{"compound": "CaIrO3-type Ga2O3", "space_group": "Cmcm", "method": "MACE-MPA-0 (machine-learned potential)", "volume of the unit cell (Z = 4) [Å³]": 191.9}
{"compound": "InAgO", "space_group": "P4/mmm", "method": "LDA", "unit cell volume (3 atoms) [Å³]": 49.03, "volume per atom [Å³]": 16.34}